Computed values

crystal	space group	method	remark	result
Au4Pd3TiSc	Cm, no. 8	DFT (PBEsol)	-	volume of the unit cell (Z = 2) 287.9 Å³
SnMgPb2S4	Pmm2, no. 25	DFT (PBEsol)	-	volume of the unit cell (Z = 1) 186.3 Å³
Cu3NaSSe	P3m1, no. 156	HSE06 hybrid DFT	-	volume of the unit cell 138.0 Å³; number of atoms in the cell 6
ordered Ag2Si0.5Ge0.5S3	Cm, no. 8	PET-MAD-S 1.6 (machine-learned potential)	-	volume of the unit cell 521.5 Å³; number of atoms in the cell 24
WTa5	P4/mmm, no. 123	optB86b-vdW	-	volume of the unit cell (6 atoms) 105.3 Å³
GeF2 (germanium difluoride)	P212121, no. 19	r2SCAN+rVV10	-	volume of the unit cell 182.9 Å³; number of formula units Z 4; volume per atom 15.24 Å³
FeNi5Al	P4/mmm	r2SCAN meta-GGA	not the ground state; doubtful	volume of the unit cell 83.41 Å³; number of formula units Z 1
In2CaSi2O8	P21/c, no. 14	r2SCAN meta-GGA	-	volume of the unit cell 375.7 Å³; number of formula units Z 2